r²SCAN predicts that Y2SbTe2S (space group P-3m1) has a cell volume (6 atoms) of 169.3 Å³. r²SCAN predicts that LaCoC2 (space group Amm2) has a cell volume (8 atoms) of 108.9 Å³ and a volume per atom of 13.61 Å³. GGA-PBE gives tetragonal In2AsSb (space group P-4m2) a cell volume of 132.1 Å³ and a number of formula units Z of 1. LDA gives tetragonal CoNiHg2 (space group P4/mmm) (remark: not the ground state; doubtful: it relaxed to a cell whose proportions differ from the given one's by over 8%) a cell volume (4 atoms) of 57.44 Å³. PET-MAD-S 1.6+D3(BJ) (machine-learned potential) predicts that GaS (space group R-3m) has a cell volume (hexagonal axes, Z = 6) of 256.4 Å³ and a volume per atom of 21.37 Å³. PET-MAD-S 1.6+D3(BJ) (machine-learned potential) predicts that CaMg3Cl8 (space group C2/m) has a cell volume of 560.2 Å³, a number of atoms in the cell of 24 and a volume per atom of 23.34 Å³. PW91 gives antifluorite copper(I) selenide a cell volume (Z = 4) of 203.6 Å³. BEEF-vdW predicts that monoclinic Sr2Li2HfSe5 (space group C2/m) has a cell volume of 502.6 Å³ and a number of formula units Z of 2. PET-OMat-S (machine-learned potential) gives TaV2 Laves phase (space group Fd-3m) a cell volume of 363.2 Å³ and a number of formula units Z of 8. PBE+D3 gives tetragonal TlAgTe2 (space group I-4m2) a cell volume (Z = 2) of 225.6 Å³. r²SCAN predicts that tetragonal CuAl2PN4 (space group I-42m) has a cell volume (16 atoms) of 159.4 Å³. SevenNet-l3i5 (machine-learned potential) predicts that tetragonal CrBO4 (space group I-4) has a cell volume of 158.8 Å³ and a number of formula units Z of 2. r²SCAN predicts that tetragonal TiRhPtAl7 (space group I4mm) has a cell volume of 326.6 Å³ and a number of atoms in the cell of 20. GGA-PBEsol gives monoclinic CoPtIr2Ge2Si6 (space group Pm) a cell volume of 182.2 Å³ and a number of atoms in the cell of 12. PET-MAD-S 1.6 (machine-learned potential) gives SnGe (space group F-43m) a cell volume of 232.6 Å³ and a number of atoms in the cell of 8. r2SCAN+rVV10 gives HfZrPtTe5S (space group Cm) a cell volume of 511.7 Å³ and a number of formula units Z of 2. SevenNet-0 (machine-learned potential) predicts that hexagonal V4MgC2Sb (space group P-6m2) has a cell volume of 108.0 Å³ and a number of formula units Z of 1. PET-OMat-S (machine-learned potential) predicts that IrRhNiAl3 (space group P4mm) has a cell volume of 78.65 Å³, a number of formula units Z of 1 and a volume per atom of 13.11 Å³. HISS predicts that V2S3 (space group R-3c) has a cell volume (hexagonal axes, Z = 6) of 446.4 Å³ and a volume per atom of 14.88 Å³. SevenNet-0 (machine-learned potential) predicts that hexagonal ordered Ta0.5Nb0.5Co3 (space group P-6m2) has a cell volume of 96.33 Å³, a number of atoms in the cell of 8 and a volume per atom of 12.04 Å³. PET-OMAD-S (machine-learned potential) predicts that tetragonal SnCu (space group P4/mmm) has a cell volume (2 atoms) of 35.79 Å³. r²SCAN predicts that cubic PbSn7 (space group P-43m) has a cell volume of 289.4 Å³ and a number of formula units Z of 1. r²SCAN gives hexagonal KTa3O5F6 (space group P-62m) a cell volume (Z = 1) of 235.5 Å³. MACE-MPA-0 (machine-learned potential) predicts that monoclinic scandium oxide (Sc2O3) (space group C2/m) has a cell volume of 247.3 Å³ and a number of formula units Z of 4. GGA-PBEsol predicts that orthorhombic Mn3FeCo4 (space group Pmmm) has a cell volume (Z = 1) of 88.73 Å³. r²SCAN predicts that weberite-type Ba2U2O7 has a cell volume (Z = 4) of 761.6 Å³. r2SCANh gives triclinic LiLu5Ti2O12 (space group P-1) a cell volume (Z = 3) of 683.4 Å³. r2SCAN+D3(BJ) gives orthorhombic AuS2Br (space group C2221) a cell volume (16 atoms) of 416.1 Å³ and a volume per atom of 26.00 Å³. SevenNet-0 (machine-learned potential) predicts that MgZrO3 (space group C2/m) has a cell volume (Z = 4) of 269.9 Å³ and a volume per atom of 13.50 Å³. PET-MAD-S 1.6+D3(BJ) (machine-learned potential) gives AsF3 (space group Pna21) a cell volume (Z = 4) of 246.3 Å³ and a volume per atom of 15.39 Å³. r2SCAN+U gives rhombohedral FeSb3(PO4)6 (space group R3) a cell volume (hexagonal axes) of 1336 Å³ and a number of formula units Z of 3. PET-OMAD-S (machine-learned potential) gives monoclinic RbNa2Sc3S6 (space group Cm) a cell volume of 515.8 Å³ and a number of formula units Z of 2.